* BN (R3m, #160), Be substitutional on B (Be_B): the study of a defect (r2SCAN, against HSE06's band edges) energy of formation of the defect with the Fermi energy at the gap centre, in the growth limit that favours it -0.59 eV
* B-type Dy2O3, interstitial C atom (C_i): the study of a defect (r2SCAN, against HSE06's band edges) energy of formation of the defect with the Fermi energy at the gap centre, in the growth limit that favours it 4.34 eV, interstitial formation energy at mid-gap (elemental reference) 4.34 eV
* Cu2GeHgS2Se2 (C2, #5), interstitial O atom (O_i): the study of a defect (r2SCAN, against HSE06's band edges) energy of formation of the defect with the Fermi energy at the gap centre, in the growth limit that favours it 2.74 eV
* orthorhombic N2SnZn (Pna21, #33), vanadium substitutional on Sn: the study of a defect (r2SCAN, against HSE06's band edges) energy of formation of the defect with the Fermi energy at the gap centre, in the growth limit that favours it -0.13 eV, defect formation energy at mid-gap on the lowest-energy site under the most favorable growth conditions -0.13 eV
* SbS2 (C2/m), Ge on Sb's site: the study of a defect (r2SCAN+rVV10, against HSE06's band edges) energy of formation of the defect with the Fermi energy at the gap centre, in the growth limit that favours it 0.52 eV
* O4PtZn2 (P1, #1), Pt on the Zn site (Pt_Zn): the study of a defect (r2SCAN, against HSE06's band edges) energy of formation of the defect with the Fermi energy at the gap centre, in the growth limit that favours it 0.74 eV